First-principles data

Task: estimate the r2SCAN+rVV10 result for a film of Mg3P2O8(011) (P2_1/c) on neodymium niobate (010) (C2/c).
Answer: ideal work of separation 0.84 J/m^2, shortest interfacial contact distance 1.97 Å and interface dipole 0.55 eV

Task: estimate the r2SCAN+rVV10 with HSE06 band edges result for calcium fluoride (110) (Fm-3m) on Ga2AsP(100) (P-4m2) [zincblende (110)].
Answer: valence band offset Ev(CaF2) − Ev(Ga2AsP) -5.49 eV and conduction band offset Ec(CaF2) − Ec(Ga2AsP) 2.24 eV

Task: estimate the r2SCAN+rVV10 result for a film of barium titanate (110) (P4mm) on Bi2GeO5(110) (Cmc2_1).
Answer: ideal work of separation 1.17 J/m^2, shortest interfacial contact distance 2.11 Å and interface dipole 0.0421 eV

Task: estimate the r2SCAN result for Na2BrCl (space group R-3m, #166).
Answer: energy above the convex hull 6 meV atom⁻¹, cohesive energy 3.14 eV atom⁻¹ and calculated density 2.78 g/cc

Task: estimate the r2SCAN+rVV10 result for Ba5Zn6 (space group Cmmm, #65).
Answer: ρ × λ 24.6 10⁻¹⁶ Ω m², (ρλ)_min (best transport axis) 15.7 10⁻¹⁶ Ω m², resistivity times electron mean free path along the axis where the product is largest 48.1 10⁻¹⁶ Ω m² and current spin polarization P (majority minus minority) 0.00 %

Q: What does r2SCAN give for Li8Bi2PdO10 (space group C2/m)?
A: The elastic stiffness constant C44 is 56.6 GPa, the elastic stiffness constant C55 is 50.7 GPa, the elastic stiffness constant C66 is 69.8 GPa, the elastic stiffness constant C15 is -13.6 GPa, the elastic stiffness constant C25 is -1.8 GPa and the elastic stiffness constant C35 is 18.3 GPa.

Q: What does r2SCAN + SOC give for SrCaMgAsP (space group Cmc2_1, #36)?
A: The 900 K thermoelectric power (TEP) without doping is -350 μV/K.

Task: estimate the r2SCAN result for NaCmMo2O8 (space group I-4).
Answer: zz component of the Na electric-field-gradient tensor in its principal axis system -0.32 ×10²¹ V/m², (Vxx − Vyy)/Vzz at the Na site 0.00, Na quadrupolar coupling constant CQ (absolute value) 0.808 MHz and highest nuclear quadrupole resonance frequency of sodium 0.404 MHz

Q: What does r2SCAN+rVV10 give for Li4Hg16Zn13Mn2Se32 (space group Cmm2)?
A: The calculated density is 6.64 g/cc, the energy above the convex hull of competing phases is 77 meV atom⁻¹, the cohesive energy is 2.54 eV atom⁻¹ and the DOS(EF) is 0.11 per eV per atom.

Task: estimate the r2SCAN+U result for huntite-type GdCr3(BO3)4.
Answer: local magnetic moment on Gd 6.90 Bohr magnetons and local magnetic moment on Cr 2.44 Bohr magnetons

Task: estimate the r2SCAN result for NaO3 (space group Imm2, #44).
Answer: incompressibility 30 GPa

Task: estimate the r2SCAN+U result for LiFeMoO4Cl (space group P2_1/m, #11).
Answer: incompressibility 58 GPa